DFT results

Within r2SCAN, V5Ge3 [#193] is found to have a stiffness coefficient c11 of 278 GPa, a stiffness coefficient c12 of 97.4 GPa, a stiffness coefficient c13 of 25.2 GPa, a stiffness coefficient c33 of 273 GPa and a stiffness coefficient c44 of 71.1 GPa.
Within r2SCAN, SrPtCuGa5 [#44] is found to have a stiffness coefficient c11 of 128 GPa, a stiffness coefficient c12 of 62.7 GPa, a stiffness coefficient c13 of 38.0 GPa, a stiffness coefficient c22 of 146 GPa, a stiffness coefficient c23 of 54.7 GPa and a stiffness coefficient c33 of 144 GPa.
Within r2SCAN, Sr3Pd2Ge4 [C2/m] is found to have a stiffness coefficient c11 of 87.6 GPa, a stiffness coefficient c12 of 45.9 GPa, a stiffness coefficient c13 of 44.4 GPa, a stiffness coefficient c22 of 112 GPa, a stiffness coefficient c23 of 51.7 GPa and a stiffness coefficient c33 of 99.0 GPa.
CuMnIn4S8 [#160] was studied in r2SCAN, where its stiffness coefficient c11 equals 125 GPa, its stiffness coefficient c12 equals 60.1 GPa, its stiffness coefficient c13 equals 47.6 GPa, its stiffness coefficient c33 equals 124 GPa, its stiffness coefficient c44 equals 19.4 GPa and its stiffness coefficient c14 equals 14.1 GPa.